{"compound": "PdMgSr", "space_group": "Pnma", "method": "DFT-r2SCAN", "density [g/cm^3]": 4.84, "ΔE vs. competing phases [meV atom⁻¹]": -23, "cohesive energy per atom [eV atom⁻¹]": 3.07, "electronic density of states at the Fermi level N(EF) [per eV per atom]": 0.40}
{"compound": "LiGaSeS", "space_group": "Cc", "method": "DFT-r2SCAN", "lithium electric field gradient (Vzz) [×10²¹ V/m²]": 0.08, "asymmetry parameter of the electric field gradient at Li": 0.25, "size of the Li NMR quadrupolar coupling CQ [MHz]": 0.077, "highest pure quadrupole resonance frequency of lithium [MHz]": 0.039, "gallium electric field gradient (Vzz) [×10²¹ V/m²]": 0.58, "asymmetry parameter of the electric field gradient at Ga": 0.60}
{"compound": "SnGePb", "space_group": "P3m1", "method": "DFT-r2SCAN", "min. optical phonon freq. at Γ (imag. as negative) [cm-1]": 13.82}
{"compound": "Co6MgSbAs3", "space_group": "P-6m2", "system": "neutral point defect V(Co) (4-fold site), 33-atom supercell, elemental reference states", "method": "r2SCAN+rVV10", "remark": "doubtful: it includes the strain energy of another functional's geometry", "formation enthalpy [eV]": -0.05}
{"compound": "Ga4PdMg5", "space_group": "P4/mmm", "method": "DFT-r2SCAN", "CIELAB lightness L*": 93, "CIELAB a*": 0.00, "CIELAB b*": 16, "C* (CIELAB color)": 16}
{"compound": "lanthanum bismuthide (LaBi)", "space_group": "Fm-3m", "method": "DFT-r2SCAN", "net spin moment [Bohr magnetons per atom]": 0.00}
{"compound": "Sn4PtRh3Ca2", "space_group": "P-4m2", "method": "DFT-r2SCAN", "formation energy [eV atom⁻¹]": -0.67}
{"compound": "AlSiTe3", "space_group": "P-31m", "method": "r2SCAN+rVV10", "static dielectric constant ε0": 13.3}
{"compound": "PaNdC2 (001)", "space_group": "I41/amd", "method": "DFT-r2SCAN", "electron work function [eV]": 2.97}
{"compound": "Ca24MnRu5O36", "space_group": "P-3", "method": "DFT-r2SCAN", "formation energy [eV atom⁻¹]": -2.73}
{"compound": "ordered Ta2Ge0.5Si0.5", "space_group": "P4/mcc", "method": "DFT-r2SCAN", "unscreened Drude plasma frequency ħω_p [eV]": 3.26, "minimum unscreened plasma energy over polarizations [eV]": 3.00, "lowest plasmon energy [eV]": 20.86, "solar energy absorption of an opaque layer [%]": 45, "luminous transmittance T_lum for a 10 nm thin film [%]": 20, "energy width ΔE of the hyperbolic window [eV]": 0.00}
{"compound": "mercury(II) hydroxide nitrate (Hg(NO3)(OH))", "space_group": "P21/c", "system": "point defect Li(Hg)", "method": "r2SCAN+rVV10 with HSE06 band edges", "E_ZPL (electron capture, initial charge 0) [eV]": 2.34, "lattice relaxation energy for electron capture by the 0 charge state [eV]": 1.17, "avg. phonon energy (e⁻ capture at q = 0) [meV]": 62, "vertical emission energy for radiative electron capture by the 0 state [eV]": 1.17, "300 K emission peak width (FWHM) for capture of a CBM electron by the 0 charge state [eV]": 0.70}
{"compound": "Heusler MnCo2Si (111)", "method": "DFT-r2SCAN", "surface energy γ [J/m^2]": 2.81}
{"compound": "C10H8Cl2CuN2", "space_group": "C2/c", "method": "DFT-HSE06", "calculated electronic band gap [eV]": 3.17}
{"compound": "C2H3K2O5P", "space_group": "P21/c", "system": "evaluated at temperature T = 300 K", "method": "r2SCAN+rVV10", "lattice thermal conductivity (kL) [W m-1 K-1]": 0.91, "lattice thermal conductivity without isotope scattering [W m-1 K-1]": 0.91, "phonon thermal conductivity for a grain size of 100 nm [W m-1 K-1]": 0.87, "lattice heat diffusivity [mm²/s]": 0.48, "heat capacity at constant volume (Cv) [MJ/(m³ K)]": 1.90}
{"compound": "PtCeH", "space_group": "Cmcm", "method": "DFT-r2SCAN", "Ce magnetic moment [Bohr magnetons]": 0.76, "Pt magnetic moment [Bohr magnetons]": -0.04}
{"compound": "Pd4RuTa", "space_group": "F-43m", "method": "SevenNet-0 (machine-learned potential)", "mean atomic volume [Å^3/atom]": 16.0}
{"compound": "GeOSe", "space_group": "P21/c", "method": "r2SCAN+rVV10", "heat capacity per unit mass at constant volume and 298 K [J/g·K]": 0.369}
{"compound": "amorphous Ca2Sc2O5 on GaN", "method": "r2SCAN with hybrid band edges", "remark": "a learned potential made the glass; this method failed a lab check: barrier for electrons", "conduction-edge offset (insulator relative to the semiconductor) [eV]": 1.50}
{"compound": "P21/m In6S7(101) on C2/m As2Te3(100)", "method": "r2SCAN+rVV10 with HSE06 band edges", "barrier height for holes going from the film to the substrate [eV]": 0.53, "barrier height for electrons going from the substrate to the film [eV]": 0.57}
{"compound": "AgLaOTe", "space_group": "P4/nmm", "method": "strained cells' stresses (r2SCAN)", "AMSET input longitudinal modulus [GPa]": 112}
{"compound": "InPO4", "space_group": "Pnma", "lab value": "InPO4 (orthorhombic, Cmcm): band gap = 4.5 eV", "method": "DFT-HSE06", "calculated smallest direct gap [eV]": 5.05, "calculated Eg^SOC [eV]": 4.87}
{"compound": "C14H15BrO3", "space_group": "P21", "method": "r2SCAN+rVV10 shifted to the HSE06 gap", "direct absorption onset at α = 1 μm⁻¹ [eV]": 4.18, "calculated absorption threshold measured from the band-gap energy [eV]": 0.01, "direct absorption onset at α = 10 μm⁻¹ [eV]": 4.52, "direct optical absorption coefficient α at λ = 589 nm [per μm]": 0.00, "photovoltaic efficiency limit of a 0.5 μm film from direct optical transitions [%]": 0.0}
{"compound": "PtNiO3", "space_group": "R-3", "method": "DFT-r2SCAN", "formation energy [eV atom⁻¹]": -0.84}